First-principles data

When Pb₂SeTe (space group P4/nmm, tetragonal) (under biaxial strain of +1.6% in the (001) plane) is calculated with HSE06 hybrid DFT, the εzz (z normal to the (001) plane) is -0.202 %.
We ran HSE06 hybrid DFT on AlGe₂Sb (space group I4̄2d, tetragonal) (under biaxial strain of +0.8% in the (001) plane) and found that its εzz (z normal to the (001) plane) is -0.656 %.